DFT results

Task: estimate the r2SCAN result for ilmenite MgSnO3.
Answer: total spin moment 0.00 μB per formula unit

Task: estimate the r2SCAN+rVV10 result for Na5Hg3 (space group No. 193).
Answer: net magnetic moment per f.u. 0.00 Bohr magnetons

Task: estimate the r2SCAN+rVV10 result for KScI3 (space group No. 194).
Answer: net magnetic moment 0.00 μB per formula unit

Q: What does r2SCAN give for marcasite-type CuSe2?
A: The total magnetic moment is 0.00 μB/formula unit.

Task: estimate the SOGGA result for Co5Sb4 (space group No. 87) (remark: another spin order may be lower).
Answer: net magnetic moment 1.98 μB/formula unit

Q: What does r2SCAN give for KAg3Al2 (space group No. 63)?
A: The total magnetic moment is 0.00 μB per formula unit.

Q: What does r2SCAN give for Zr2IrSn (space group No. 225) (remark: the magnetic order is undecided)?
A: The magnetic moment is 0.5 μB/formula unit.

Q: What does r2SCAN give for CaMnOSe (space group No. 62)?
A: The magnetic moment is 0.00 μB per formula unit.

Q: What does N12 give for NiFe2ZnN (space group No. 123) (remark: another spin order may be lower)?
A: The total spin moment is 3.40 μB/formula unit.

Task: estimate the r2SCAN result for BaGdNi4Si4 (space group P4/mmm).
Answer: total spin moment 0.00 μB per formula unit

Task: estimate the LDA result for Nb5Fe (space group No. 123).
Answer: magnetic moment 0.42 μB/formula unit

Task: estimate the r2SCAN result for CaMg3CdTe5 (space group No. 160).
Answer: total spin moment per formula unit 0.00 μB

Q: What does r2SCAN give for MoRu6Al5 (space group Cmmm)?
A: The net magnetic moment is 0.00 μB per formula unit.

Task: estimate the LDA result for Ti5Cu3Ga2 (space group No. 156).
Answer: total spin moment 0.00 μB per formula unit

Q: What does r2SCAN+rVV10 give for Y-211 (BaY2CuO5) (remark: in its own antiferromagnetic order)?
A: The net moment is 0.00 μB/formula unit.

Q: What does r2SCAN+rVV10 give for Na2MgSnS4 (space group No. 10)?
A: The total magnetic moment is 0.00 μB per formula unit.

Task: estimate the PBEsol result for Al23O7 (space group No. 156).
Answer: total magnetic moment per formula unit 0.00 μB

Task: estimate the r2SCAN result for SmZnAsO (space group No. 129) (remark: 4f moments left out).
Answer: magnetic moment per formula unit 0.00 μB

Q: What does vdW-DF-cx give for CdI2-type TiCl2 (space group P-3m1)?
A: The net moment per formula unit is 0.00 μB.

Q: What does PBEsol give for CeAl2 (space group No. 227)?
A: The magnetic moment is 0.80 μB/formula unit.

Task: estimate the HSE06+D3 result for CH5PO (space group C2/m).
Answer: magnetic moment 0.00 μB per formula unit

Task: estimate the r2SCAN+rVV10 result for CoSiTe4 (space group P2/c).
Answer: magnetic moment 0.00 μB per formula unit

Task: estimate the r2SCAN+rVV10 result for Co3Ge2 (space group No. 187) (remark: other calculations of this phase find no net moment).
Answer: net magnetic moment per f.u. 3.06 Bohr magnetons

Task: estimate the r2SCAN result for Mg4VRh5 (space group No. 123).
Answer: magnetic moment per formula unit 0.5 μB

Q: What does r2SCAN give for Ga6AlAs7 (space group No. 146)?
A: The magnetic moment is 0.00 μB/formula unit.

Task: estimate the r2SCAN+U result for CaCu3Sn4O12 (space group No. 204).
Answer: net magnetic moment 3.0 μB per formula unit

Task: estimate the r2SCAN+rVV10 result for Zn2O(CO3) (space group Cmcm).
Answer: total magnetic moment per formula unit 0.00 μB

Task: estimate the r2SCAN+rVV10 result for Ag2MnSe3S (space group No. 7).
Answer: net magnetic moment per f.u. 0.00 Bohr magnetons

Task: estimate the r2SCAN result for Ba3Cu4Si2 (space group P-62m).
Answer: net magnetisation 0.00 μB per formula unit

Task: estimate the HSE06 result for MnGa2S2Se2 (space group P1) (remark: other calculations of this phase find no net moment).
Answer: total magnetic moment 5.00 μB per formula unit

Task: estimate the LDA result for Li2FeTe2 (space group No. 115) (remark: not the ground state).
Answer: net moment 3.98 μB/formula unit

Q: What does r2SCAN+rVV10 give for stannite Ag2CdGeSe4?
A: The total magnetic moment is 0.00 μB per formula unit.